low-temperature La<sub>2</sub>WO<sub>6</sub>, N-on-O substitution (NO), 4a position with (x, y, z) = (0.0, 0.29, 0.82) by r²SCAN with HSE06 band edges -> transition level above valence band (+3/+2) 1.63 eV, transition level below conduction band (+3/+2) 3.12 eV
baddeleyite (zirconia), complex formed by a Ge-on-Zr substitution and an Al-on-Zr substitution (GeZr–AlZr) by PBE0 (remark: the host may rearrange around Al_Zr–Ge_Zr(+1); the host may rearrange around Al_Zr–Ge_Zr(+2)) -> transition level above valence band (+2/+1) 0.77 eV
ordered Hf<sub>0.5</sub>Zr<sub>0.5</sub>O<sub>2</sub> (#7), complex formed by a W-on-Hf substitution and a Sr-on-Hf substitution (WHf–SrHf), ordered alloy phase by hybrid DFT (HSE06) (remark: some electrons of Sr_Hf–W_Hf(-5) may be the host's own; Sr_Hf–W_Hf(-5) may not be converged; some electrons of Sr_Hf–W_Hf(-6) may be the host's own; Sr_Hf–W_Hf(-6) may not be converged) -> transition level above valence band (-5/-6) 5.47 eV, transition level below conduction band (-5/-6) 0.11 eV
MgCd4Te5 (I-4m2), Te vacancy, site 2c at 0 0.5 0.25 by r²SCAN+rVV10 with HSE06 band edges (remark: further charges may be stable) -> transition level above valence band (+2/0) 0.88 eV, transition level below conduction band (+2/0) 0.98 eV, transition level above valence band (0/-2) 1.61 eV, transition level below conduction band (0/-2) 0.25 eV
CuNbO<sub>3</sub> (#14), H interstitial (H<sub>i</sub>) by DD-RSH-CAM -> transition level above valence band (+1/0) 2.37 eV, transition level below conduction band (+1/0) 0.00 eV
HfAs<sub>8</sub>O<sub>18</sub> (#15), vacant O site (VO), Wyckoff site 8f, x = 0.05, y = 0.46, z = 0.15 by DD-RSH-CAM (remark: From another starting structure this defect rearranged the whole cell, so a lower form exists, its energies are upper limits, and its levels may be wrong) -> transition level above valence band (+2/0) 2.34 eV, transition level below conduction band (+2/0) 4.48 eV
calcium bismuth tantalate (#36), W-on-Ta substitution (WTa) by hybrid DFT (HSE06) -> transition level above valence band (+1/0) 3.16 eV, transition level below conduction band (+1/0) 1.09 eV, transition level above valence band (0/-1) 4.05 eV
monoclinic hafnium oxide (#14), complex formed by an Y-on-Hf substitution and a Mg-on-Hf substitution (YHf–MgHf) by hybrid DFT (HSE06) (remark: the host may rearrange around Mg_Hf–Y_Hf(+1)) -> transition level above valence band (+1/0) 0.66 eV, transition level below conduction band (+1/0) 5.02 eV
Zn<sub>3</sub>BeTe<sub>4</sub> (#215), H interstitial (H<sub>i</sub>) by DD-RSH-CAM -> transition level above valence band (+1/-1) 1.06 eV, transition level below conduction band (+1/-1) 2.10 eV
Mg3CdTe4 (P-43m), Nd on Cd's site by r²SCAN+rVV10 with HSE06 band edges (remark: further charges may be stable; 4f levels left out) -> transition level above valence band (+1/0) 2.50 eV, transition level below conduction band (+1/0) 0.26 eV
ordered BeSn<sub>0.5</sub>Ge<sub>0.5</sub>P<sub>2</sub> (#82), Al-on-Ge substitution (AlGe) by r²SCAN with HSE06 band edges -> transition level above valence band (0/-1) 0.04 eV, transition level below conduction band (0/-1) 1.59 eV
Al<sub>4</sub>TiO<sub>8</sub> (#12), vacant Al site (VAl), 4i site at (0.46, 0, 0.29) by r²SCAN with HSE06 band edges -> transition level above valence band (-2/-3) 2.06 eV, transition level below conduction band (-2/-3) 2.11 eV
ordered Ba<sub>0.25</sub>Sr<sub>0.75</sub>F<sub>2</sub> (#221), S-on-F substitution (SF) by hybrid DFT (HSE06) (remark: further charges may be stable) -> transition level above valence band (0/-1) 4.76 eV, transition level below conduction band (0/-1) 3.86 eV
hafnon (hafnium silicate), complex formed by a vacant O site and a vacant Hf site (VO–VHf) by DFT (r2SCAN) (remark: the host may rearrange around v_Hf–v_O(+3); v_Hf–v_O(+3) may not be converged; the host may rearrange around v_Hf–v_O(+2)) -> transition level above valence band (+3/+2) -0.22 eV
In<sub>2</sub>(CN<sub>2</sub>)<sub>3</sub> (#167), H interstitial (H<sub>i</sub>) by hybrid DFT (HSE06) -> transition level above valence band (+1/-1) 2.52 eV, transition level below conduction band (+1/-1) 0.84 eV
Aurivillius-phase strontium bismuth niobate (#36), F-on-O substitution (FO), 4a position with (x, y, z) = (0, 0.3, 0.46) by r²SCAN with HSE06 band edges (remark: further charges may be stable) -> transition level above valence band (+1/0) 3.40 eV
BaYCuTe2Se (Cmcm), N on Te's site by r²SCAN+rVV10 with HSE06 band edges (remark: further charges may be stable) -> transition level above valence band (0/-1) 0.20 eV, transition level below conduction band (0/-1) 1.07 eV
ordered Sn<sub>0.25</sub>Ge<sub>0.75</sub>O<sub>2</sub> (#71), Ge interstitial (Ge<sub>i</sub>) by DD-RSH-CAM (remark: further charges may be stable) -> transition level above valence band (+4/+2) 3.18 eV, transition level below conduction band (+4/+2) 1.48 eV, transition level above valence band (+2/+1) 4.59 eV, transition level below conduction band (+2/+1) 0.07 eV, transition level above valence band (+1/0) 4.64 eV, transition level below conduction band (+1/0) 0.02 eV
rhombohedral indium oxide, H interstitial (H<sub>i</sub>) by hybrid DFT (HSE06) -> transition level above valence band (+1/0) 2.72 eV, transition level below conduction band (+1/0) 0.02 eV
ordered Mg<sub>0.5</sub>Cd<sub>0.25</sub>Zn<sub>0.25</sub>Se (#121), vacant Se site (VSe) by DD-RSH-CAM -> transition level above valence band (+2/0) 2.03 eV, transition level below conduction band (+2/0) 1.42 eV
Ba<sub>2</sub>Y<sub>2</sub>O<sub>5</sub> (#12), H interstitial (H<sub>i</sub>) by hybrid DFT (HSE06) -> transition level above valence band (+1/-1) 3.09 eV, transition level below conduction band (+1/-1) 1.26 eV
ordered BaSe<sub>0.5</sub>S<sub>0.5</sub> (#166), Cl-on-S substitution (ClS) by hybrid DFT (HSE06) (remark: further charges may be stable) -> transition level above valence band (+1/0) 2.87 eV, transition level below conduction band (+1/0) 0.04 eV
Cd<sub>3</sub>Se<sub>2</sub>S (#9), F-on-S substitution (FS) by hybrid DFT (HSE06) -> transition level above valence band (+1/0) 1.67 eV, transition level below conduction band (+1/0) 0.02 eV
CaTa<sub>2</sub>O(P<sub>4</sub>O<sub>13</sub>)(P<sub>2</sub>O<sub>7</sub>) (#12), Ca interstitial (Ca<sub>i</sub>) by r²SCAN with HSE06 band edges (remark: further charges may be stable) -> transition level above valence band (+2/+1) 3.57 eV, transition level below conduction band (+2/+1) 1.25 eV